Computed values

compound  symmetry  system  theory  remark  result
NbCu₂Zn  P4/mmm  -  DFT-r2SCAN  -  DOS(E_F) 0.60 per eV per atom
V₂WRu  P4/mmm  -  DFT-r2SCAN  -  interband contribution to ε_2 at 0.5 eV 118; interband contribution to ε_2 at 0.75 eV 122; interband contribution to ε_2 at 1 eV 52; interband contribution to ε_2 at 1.25 eV 39; interband contribution to ε_2 at 1.5 eV 34; interband contribution to ε_2 at 2 eV 32
Zn₂CoTa₂O₈  C2/c  -  r2SCAN+U shifted to the HSE06 gap  -  direct absorption edge (α = 1 μm⁻¹) 4.47 eV; computed offset of the absorption onset above the band gap 0.28 eV; direct absorption edge (α = 10 μm⁻¹) 5.31 eV; linear absorption coefficient (direct transitions, 589 nm) 0.00 per μm; photovoltaic efficiency limit of a 0.5 μm film from direct optical transitions 0.0 %
Hf₂InB₂  Cmmm  -  DFT-r2SCAN  -  wavelength of the reflectance dip 720 nm; reflectivity at the bottom of the spectral dip 47 %
NiRhZnGa  Pmmm  -  DFT-r2SCAN  -  closest Ni–Zn contact distance 2.54 angstrom; closest Rh–Ga contact distance 2.54 angstrom
zincospiroffite (Zn₂Te₃O₈)  -  -  r2SCAN with HSE06 band edges  -  Fermi-level limit for hole doping measured upward from the top of the valence band 1.26 eV; n-type pinning energy below the conduction band minimum 1.35 eV
B2 HfRh  -  -  DFT-r2SCAN  -  unscreened free-electron (Drude) plasma energy 7.09 eV; lowest plasmon energy 12.24 eV; −ε_1/ε_2 at 633 nm 0.95; solar absorptance at zero transmittance 38 %; visible light transmission (VLT) through a 10 nm film 59 %; average imaginary part of the interband relative permittivity (800–2500 nm) 14
MnGaIO₆  P3̄1c  -  DFT-HSE06  -  computed band-gap energy 2.91 eV
LuPd2Ag  C2/m  -  DFT-HSE06  -  computed band-gap energy 0.00 eV
Hf₂PtSi₂  Immm  -  DFT (LDA)  -  average DOS within approximately ±0.2 eV of the Fermi level 0.491 states/eV per atom
InGaS3  P61  at 300 K  DFT-r2SCAN  -  cubic anharmonic force as a percentage of the harmonic force at classical thermal displacements 18; percentage share of four-phonon interactions in the scattering of heat-conducting phonons 7; percentage contribution of tunneling to thermal conductivity 5
NaTlF₄  P3₁21  -  DFT-r2SCAN  -  static ε_r 8.8
TiMo₃S₆Te₂  P3m1  -  r2SCAN+D3(BJ)  -  ρ_calc 5.487 g/cm³; ⟨d_NN⟩ 2.466 angstrom; cell length a 3.296 angstrom; unit-cell parameter c 25.19 angstrom; mean distance between the titanium site and the 6 closest atoms 2.424 angstrom
BaSn₂  P3̄m1  -  DFT-PBEsol  -  lowest optical phonon frequency at Γ (imaginary shown as negative) 90.71 cm-1
KNaHfO₃  C2/c  -  DFT-r2SCAN  -  enthalpy of formation -2.74 eV atom⁻¹
RuRh2Pd2  P-3m1  -  DFT-r2SCAN  metallic, and in good metals electrons carry most of the heat  bulk/shear modulus ratio 2.48; longitudinal elastic wave velocity (v_l) 5.52 km s⁻¹; speed of sound (transverse waves) 2.83 km s⁻¹; mean sound velocity v_m 3.17 km s⁻¹; Debye temp. 390 K; κ_L,min 1.1 W m-1 K-1